Within r2SCAN+rVV10, Sr3Al2As4 [C2/c, No. 15] is found to have a rate of change of the band gap with pressure of -38.0 meV/GPa, a theoretical slope of Eg versus the natural logarithm of volume of 1.93 eV, a theoretical derivative of the smallest direct gap with respect to ln V of 1.93 eV and a bulk modulus under hydrostatic loading of 50.7 GPa. ZrAl2 [Fd-3m] was studied in DFT-r2SCAN, where its crystal density equals 4.57 g/cm3, its decomposition energy ΔEd (compound minus competing phases) equals -53 meV/atom, its E_coh per atom equals 4.90 eV/atom and its N(EF) equals 0.21 per eV per atom. In experiments on ZrAl2 (P63/mmc), the density is 4.561 g/cm³ (X-ray density). C2Cl4N3P [Cmcm, No. 63] (at a pressure of 4 GPa) was studied in GW (G0W0@HSE06), where its theoretical Eg (direct) equals 5.948 eV. Within DFT-PBEsol, the (11-20) face of Rb4PtAs2 [R-3m, No. 166] (film thickness 8.7 Å) is found to have a near-Fermi-level density of states (DOS, window half-width ≈ 0.2 eV) of 0.935 states/eV per atom.